* tetragonal As2 Rb2 Sr1 Yb1 (space group P-4m2): r2SCAN+rVV10 main component V_zz of the EFG tensor at Rb -1.95 ×10²¹ V/m², Rb-site field-gradient asymmetry parameter 0.03, Rb quadrupolar coupling constant C_Q (absolute value) 6.30 MHz, highest Rb NQR frequency 3.15 MHz, main component V_zz of the EFG tensor at Sr 4.21 ×10²¹ V/m², Sr-site field-gradient asymmetry parameter 0.00
* tetragonal Al1 Cu1 In4 Se8 (space group P-42m): r2SCAN+rVV10 main component V_zz of the EFG tensor at Cu -0.89 ×10²¹ V/m², Cu-site field-gradient asymmetry parameter 0.00, Cu quadrupolar coupling constant C_Q (absolute value) 4.74 MHz, highest Cu NQR frequency 2.37 MHz, main component V_zz of the EFG tensor at In -7.12 ×10²¹ V/m², In-site field-gradient asymmetry parameter 0.95
* orthorhombic Cr1 Ga1 V2 (space group Ama2): r2SCAN meta-GGA main component V_zz of the EFG tensor at Cr 1.58 ×10²¹ V/m², Cr-site field-gradient asymmetry parameter 0.80, Cr quadrupolar coupling constant C_Q (absolute value) 5.73 MHz, highest Cr NQR frequency 3.16 MHz, main component V_zz of the EFG tensor at Ga 1.56 ×10²¹ V/m², Ga-site field-gradient asymmetry parameter 0.89
* Ba3Sr2Mg2Au4 (space group P-3m1): r2SCAN+rVV10 main component V_zz of the EFG tensor at Sr 2.51 ×10²¹ V/m², Sr-site field-gradient asymmetry parameter 0.00, Sr quadrupolar coupling constant C_Q (absolute value) 18.5 MHz, highest Sr NQR frequency 3.09 MHz, main component V_zz of the EFG tensor at Mg 2.12 ×10²¹ V/m², Mg-site field-gradient asymmetry parameter 0.00
* RbNpTeSe (space group R3m): r2SCAN+rVV10 main component V_zz of the EFG tensor at Rb -4.83 ×10²¹ V/m², Rb-site field-gradient asymmetry parameter 0.00, Rb quadrupolar coupling constant C_Q (absolute value) 15.6 MHz, highest Rb NQR frequency 7.80 MHz, main component V_zz of the EFG tensor at Te 3.12 ×10²¹ V/m², Te-site field-gradient asymmetry parameter 0.41
* MgAsS3 (space group C2/m): r2SCAN+rVV10 main component V_zz of the EFG tensor at Mg -0.30 ×10²¹ V/m², Mg-site field-gradient asymmetry parameter 0.20, Mg quadrupolar coupling constant C_Q (absolute value) 1.44 MHz, highest Mg NQR frequency 0.428 MHz, main component V_zz of the EFG tensor at As -1.40 ×10²¹ V/m², As-site field-gradient asymmetry parameter 0.45
* monoclinic Ca8 P1 Zn2 (space group C2/m): r2SCAN meta-GGA main component V_zz of the EFG tensor at Zn -5.07 ×10²¹ V/m², Zn-site field-gradient asymmetry parameter 0.48, Zn quadrupolar coupling constant C_Q (absolute value) 15.0 MHz, highest Zn NQR frequency 4.31 MHz, main component V_zz of the EFG tensor at P 3.06 ×10²¹ V/m², P-site field-gradient asymmetry parameter 0.56
* tetragonal Fe4 Nb1 Pt5 (space group P4/mmm): r2SCAN meta-GGA main component V_zz of the EFG tensor at Nb -2.43 ×10²¹ V/m², Nb-site field-gradient asymmetry parameter 0.00, Nb quadrupolar coupling constant C_Q (absolute value) 18.8 MHz, highest Nb NQR frequency 3.13 MHz
* triclinic C17H22O5S (space group P1): r2SCAN+rVV10 main component V_zz of the EFG tensor at S -26.7 ×10²¹ V/m², S-site field-gradient asymmetry parameter 0.63, S quadrupolar coupling constant C_Q (absolute value) 44.8 MHz, highest S NQR frequency 23.9 MHz
* rhombohedral As1 Br6 Li2 Tl1 (space group R-3): r2SCAN+rVV10 main component V_zz of the EFG tensor at Li 0.009 ×10²¹ V/m², Li-site field-gradient asymmetry parameter 0.00, Li quadrupolar coupling constant C_Q (absolute value) 0.0084 MHz, highest Li NQR frequency 0.0042 MHz, main component V_zz of the EFG tensor at Tl -8.73 ×10²¹ V/m², Tl-site field-gradient asymmetry parameter 0.00
* monoclinic Bi1 Er1 K2 Te4 (space group P2/m): r2SCAN+rVV10 main component V_zz of the EFG tensor at Bi 5.73 ×10²¹ V/m², Bi-site field-gradient asymmetry parameter 0.41, Bi quadrupolar coupling constant C_Q (absolute value) 58.5 MHz, highest Bi NQR frequency 9.62 MHz
* LiFeAlH6 (space group P63): r2SCAN meta-GGA main component V_zz of the EFG tensor at Al 4.28 ×10²¹ V/m², Al-site field-gradient asymmetry parameter 0.00, Al quadrupolar coupling constant C_Q (absolute value) 15.2 MHz, highest Al NQR frequency 4.55 MHz
* orthorhombic zinc metagermanate (space group Amm2): r2SCAN meta-GGA main component V_zz of the EFG tensor at Zn 9.34 ×10²¹ V/m², Zn-site field-gradient asymmetry parameter 0.00, Zn quadrupolar coupling constant C_Q (absolute value) 27.5 MHz, highest Zn NQR frequency 8.26 MHz, main component V_zz of the EFG tensor at Ge -11.3 ×10²¹ V/m², Ge-site field-gradient asymmetry parameter 0.04
* monoclinic Ge1 Na2 Se3 (space group P2_1/c): r2SCAN+rVV10 main component V_zz of the EFG tensor at Ge 6.53 ×10²¹ V/m², Ge-site field-gradient asymmetry parameter 0.88, Ge quadrupolar coupling constant C_Q (absolute value) 30.9 MHz, highest Ge NQR frequency 4.81 MHz
* tetragonal Ba4 Cd1 Mg1 (space group P4/mmm): r2SCAN meta-GGA main component V_zz of the EFG tensor at Mg 0.30 ×10²¹ V/m², Mg-site field-gradient asymmetry parameter 0.00, Mg quadrupolar coupling constant C_Q (absolute value) 1.43 MHz, highest Mg NQR frequency 0.430 MHz, main component V_zz of the EFG tensor at Cd 1.25 ×10²¹ V/m², Cd-site field-gradient asymmetry parameter 0.00
* hexagonal B8 Ta3 Ti1 (space group P6/mmm): r2SCAN meta-GGA main component V_zz of the EFG tensor at Ti 2.21 ×10²¹ V/m², Ti-site field-gradient asymmetry parameter 0.00, Ti quadrupolar coupling constant C_Q (absolute value) 13.2 MHz, highest Ti NQR frequency 2.83 MHz